Simulation summary

According to SevenNet-l3i5 (machine-learned potential), Sn2V [P6422, no. 181] has a unit-cell volume of 186.1 Å³ and a number of formula units Z of 3. According to r2SCANh, W7Sr16SeO40 [Pm, no. 6] has a unit-cell volume (64 atoms) of 863.4 Å³ and a volume per atom of 13.49 Å³. According to DFT (r2SCAN), Ba2BN2F [Pnma, no. 62] has a unit-cell volume of 468.5 Å³ and a number of formula units Z of 4. At the EAM (force field) level, PtCo2Fe3 [P-3m1, no. 164] shows a unit-cell volume of 68.83 Å³ and a number of formula units Z of 1. According to DFT (PBEsol), MgK2Te2 [Ibam, no. 72] has a unit-cell volume of 736.5 Å³ and a number of formula units Z of 4. According to DFT (r2SCAN), InPdAu [C2/m, no. 12] has a unit-cell volume of 211.1 Å³ and a number of atoms in the cell of 12. At the DFT (r2SCAN) level, NiSc5Si2 [Ama2, no. 40] shows a unit-cell volume of 617.3 Å³ and a number of atoms in the cell of 32. According to DFT (PBEsol), BaSrCd4Si4 [Cm] has a unit-cell volume of 452.8 Å³ and a number of atoms in the cell of 20. At the vdW-DF3-opt1 level, Al8Ga4PtNiLa2 [I4/mmm, no. 139] shows a unit-cell volume (Z = 2) of 586.5 Å³ and a volume per atom of 18.33 Å³. At the hybrid DFT (HSE06) level, Cu6Ni [C2/m, no. 12] shows a unit-cell volume of 163.9 Å³ and a number of atoms in the cell of 14. At the DFT (PBE) level, Ag [Fm-3m, no. 225] shows a unit-cell volume (4 atoms) of 71.28 Å³. At the PET-OMat-S (machine-learned potential) level, HfTiN2 [P4/mmm] shows a unit-cell volume of 43.11 Å³ and a number of atoms in the cell of 4. According to SevenNet-0 (machine-learned potential), Sr3BaO4 [Pm-3m, no. 221] has a unit-cell volume of 151.2 Å³ and a number of formula units Z of 1. According to DFT (r2SCAN), NiHfSi2 [P21/m, no. 11] has a unit-cell volume of 114.0 Å³ and a number of formula units Z of 2. According to DFT (PBEsol), IrMnZrGe [F-43m, no. 216] has a unit-cell volume of 233.2 Å³ and a number of atoms in the cell of 16. At the PET-OMAD-S (machine-learned potential) level, B2 AlPt shows a unit-cell volume of 28.63 Å³, a number of formula units Z of 1 and a volume per atom of 14.32 Å³.